Simulation summary

Within r²SCAN with HSE06 band edges, Se vacancy in Hf2N2Se (P63/mmc) (remark: further charges may be stable) is found to have an unpaired-electron count n_unp at a net charge of +2 of 0.00, an unpaired-electron count n_unp at a net charge of +1 of 1 and an unpaired-electron count n_unp at a net charge of 0 of 0.00.
Within r²SCAN with HSE06 band edges, Fe on Ge's site in Ag8GeS6 (Pna21) (remark: further charges may be stable) is found to have an unpaired-electron count n_unp at a net charge of 0 of 4 and an unpaired-electron count n_unp at a net charge of -1 of 5.
A C_Sb center in TaRuSb (F-43m) was studied in r²SCAN with HSE06 band edges, where its unpaired-electron count n_unp at a net charge of +3 equals 0.00, its unpaired-electron count n_unp at a net charge of +1 equals 0.00, its unpaired-electron count n_unp at a net charge of 0 equals 1 and its unpaired-electron count n_unp at a net charge of -1 equals 0.00.
A Ni_Ta center in BiTa7O19 (P-6c2) (Wyckoff 2c, x = 1/3, y = 2/3, z = 0) was studied in r²SCAN with HSE06 band edges (remark: further charges may be stable), where its unpaired-electron count n_unp at a net charge of +2 equals 1, its unpaired-electron count n_unp at a net charge of -1 equals 0.00, its unpaired-electron count n_unp at a net charge of -2 equals 1 and its unpaired-electron count n_unp at a net charge of -3 equals 2.
A N_Ga center in chalcopyrite GaAlN2 was studied in r²SCAN with HSE06 band edges (remark: further charges may be stable), where its unpaired-electron count n_unp at a net charge of +2 equals 0.00, its unpaired-electron count n_unp at a net charge of +1 equals 1, its unpaired-electron count n_unp at a net charge of 0 equals 0.00, its unpaired-electron count n_unp at a net charge of -1 equals 1 and its unpaired-electron count n_unp at a net charge of -3 equals 1.
Within r²SCAN with HSE06 band edges, an As_Al center in WZ aluminum arsenide (remark: further charges may be stable) is found to have an unpaired-electron count n_unp at a net charge of +2 of 0.00, an unpaired-electron count n_unp at a net charge of +1 of 1, an unpaired-electron count n_unp at a net charge of 0 of 0.00 and an unpaired-electron count n_unp at a net charge of -2 of 0.00.
F on O's site in TiO2(B) (C2/m) (site 4i at 0.13 0 0.5) was studied in r²SCAN with HSE06 band edges (remark: further charges may be stable), where its unpaired-electron count n_unp at a net charge of +1 equals 0.00 and its unpaired-electron count n_unp at a net charge of 0 equals 1.
A Nb_Te center in sodium ditellurite (Na2Te2O5) (C2/c) (crystallographic site 8f, atomic coordinates (0.06, 0.5, 0.18)) was studied in r²SCAN with HSE06 band edges, where its unpaired-electron count n_unp at a net charge of +1 equals 0.00, its unpaired-electron count n_unp at a net charge of 0 equals 1 and its unpaired-electron count n_unp at a net charge of -1 equals 0.00.
A Ca_In center in CaIn2F8 (C2/m) was studied in r²SCAN with HSE06 band edges (remark: further charges may be stable), where its unpaired-electron count n_unp at a net charge of 0 equals 1 and its unpaired-electron count n_unp at a net charge of -1 equals 0.00.
Cl on S's site in orthorhombic SiS2 (Ibam) was studied in r²SCAN+rVV10 with HSE06 band edges, where its unpaired-electron count n_unp at a net charge of +1 equals 0.00, its unpaired-electron count n_unp at a net charge of 0 equals 1 and its unpaired-electron count n_unp at a net charge of -1 equals 0.00.
A P_S center in Rb2GeS3 (C2/m) (4g (0, 0.26, 0)) was studied in r²SCAN+rVV10 with HSE06 band edges, where its unpaired-electron count n_unp at a net charge of +1 equals 0.00, its unpaired-electron count n_unp at a net charge of 0 equals 1 and its unpaired-electron count n_unp at a net charge of -1 equals 0.00.
A La_Sr center in Sr3Al2As4 (C2/c) (crystallographic site 4e, x/a = 0, y/b = 0.1, z/c = 0.25) was studied in r²SCAN+rVV10 with HSE06 band edges, where its unpaired-electron count n_unp at a net charge of +1 equals 0.00 and its unpaired-electron count n_unp at a net charge of 0 equals 1.